Calculated properties

Compound, Space group, Functional, Remark, Result
RbCu₂VS₄, "Ama2, no. 40", r²SCAN, signs depend on the cell's orientation, electronic EO coefficient r33^el 0.99 pm/V; electronic EO coefficient r42^el 1.18 pm/V; electronic EO coefficient r23^el 1.57 pm/V; electronic EO coefficient r51^el -0.74 pm/V; electronic EO coefficient r13^el -0.90 pm/V
Cu3VTe3S, R3m, r²SCAN, signs depend on the cell's orientation, electronic EO coefficient r33^el -0.72 pm/V; electronic EO coefficient r22^el -1.42 pm/V; electronic EO coefficient r13^el -0.23 pm/V; electronic EO coefficient r51^el -0.26 pm/V
YBi(PO₄)₂, "I4̄m2, no. 119", r²SCAN, signs depend on the cell's orientation, electronic EO coefficient r13^el 0.09 pm/V; electronic EO coefficient r51^el 0.08 pm/V
Ag₂ZnSiTe₄, "I4̄, no. 82", r2SCAN and r2SCAN+rVV10, signs depend on the cell's orientation, electronic EO coefficient r41^el -5.24 pm/V; electronic EO coefficient r63^el -5.21 pm/V; electronic EO coefficient r51^el 0.39 pm/V; electronic EO coefficient r13^el 0.38 pm/V
half-Heusler HfIrSb, "F4̄3m, no. 216", r²SCAN, signs depend on the cell's orientation, electronic EO coefficient r41^el 2.82 pm/V